Simulation summary

formula & space group & system & functional & remark & energy relative to the Fm-3m ordering [meV atom⁻¹] \\
\hline
Sr2HgGe & P4/mmm & P4/mmm order with 33% unlike pairs & GGA-PBEsol & doubtful & 62.02 \\